First-principles data

Calculations on NaTl2TaO4 (Cm) with DFT (LDA) yield a hole effective mass (harmonic mean over directions) of 1.421 m₀.
Calculations on CoPtNi2N (P4/mmm) with DFT-PBEsol (remark: not the ground state) yield a DOS within ~0.4 eV of EF of 1.410 states/eV per atom and a maximum site-projected spin moment of 1.271 μB.
Calculations on orthorhombic GaCdCuS₃ (No. 20) (partner: Ag(001)) with DFT (r2SCAN) yield a W_adh with Ag(001) (DFT, r²SCAN) of 0.70 J m-2.
With hybrid DFT (HSE06), we obtain for monoclinic Na₆Ge₂Se₇ (No. 15) a computed lowest direct bandgap of 2.68 eV and a computed band gap including spin-orbit coupling of 2.63 eV.
With DFT (r2SCAN), we obtain for monoclinic Cu₂PdLa₈ (No. 12) a volume of 30.0 Å³ per atom.
Calculations on CeRu3Si2 (P6/mmm) with DFT (r2SCAN) yield an electric field gradient Vzz at Ru of 8.78 ×10²¹ V/m², an EFG asymmetry parameter η at the Ru site of 0.22, a Ru NQCC (absolute value) of 97.6 MHz, a highest NQR transition frequency for Ru of 29.0 MHz, an electric field gradient Vzz at Si of -2.20 ×10²¹ V/m² and an EFG asymmetry parameter η at the Si site of 0.00.
Calculations on rhombohedral Y₃TlK₄O₈ (No. 166) with DFT (r2SCAN) yield an E_hull of 16 meV atom⁻¹, a cohesive energy of 5.08 eV per atom, a calculated density of 4.91 g/cm3 and a SOC-corrected formation energy of -2.535 eV per atom.
Calculations on orthorhombic ZnPtEr (No. 62) with DFT (r2SCAN) yield an unscreened intraband plasma energy of 4.22 eV, a smallest eigenvalue of the unscreened plasma frequency tensor of 3.03 eV, a lowest plasmon energy of 14.09 eV, a plasmonic figure of merit −ε′/ε″ at 633 nm of 0.41, a solar absorptance of an opaque sample of 39 % and a luminous transmittance of a 10 nm thick film of 32 %.
With DFT (r2SCAN), we obtain for orthorhombic Ir₄Zr₃Sc (No. 47) a bulk elastic modulus of 196 GPa.
With Monte Carlo on r²SCAN's valleys, we obtain for monoclinic RhAs₂ (No. 14) (bands: r2scan, direction: fastest, kelvin: 300, field: 100, length: 50) a maximum of the electron velocity–field curve of 0.46 10⁷ cm/s, a field required for 90% of maximum electron velocity of 87 kV/cm, an electron drift velocity at 100 kV/cm of 0.42 10⁷ cm/s, an average energy per electron in an electric field of 100 kV/cm of 0.130 eV, a transient electron drift velocity averaged over the initial 50 nm at 100 kV/cm of 0.45 10⁷ cm/s and an electron drift mobility in the field direction from Monte Carlo simulation of 320 cm² V⁻¹ s⁻¹.
Calculations on the V(N) defect in rhombohedral Al₆C₃N₂ (No. 166) (defect formation energy minimized over growth conditions) with r²SCAN with HSE06 band edges (remark: further charges may be stable) yield a formation energy (EF = Eg/2) of 1.10 eV.
With r²SCAN + spin-orbit coupling, we obtain for holes in monoclinic Au₂SeS (No. 8) (remark: The undoped crystal's own electrons and holes change the coefficient by 10 μV/K or more up to 10¹⁸ per cm³ at 300 K, up to 10¹⁹ at 600 K and up to 10²⁰ at 900 K, and the second set's often at heavier doping and lower temperature too. Those values, of which some even have their sign reversed, hang on the gap, and on giving electrons and holes the same relaxation time. r2SCAN usually makes a gap too narrow. HSE06 gives these bands a gap of 0.55 eV) a maximum power factor divided by relaxation time at 300 K of 11 ×10¹⁰ W/(m K² s), a maximum power factor divided by relaxation time at 600 K of 29 ×10¹⁰ W/(m K² s) and a maximum power factor divided by relaxation time at 900 K of 51 ×10¹⁰ W/(m K² s).